First-principles data

We ran DFT (r2SCAN) on Sc4SbAs2Se in P2/m and found that its Sc–As nearest-neighbor distance is 2.71 Å, its Sc–Se nearest-neighbor distance is 2.84 Å and its Sc–Sb nearest-neighbor distance is 2.87 Å.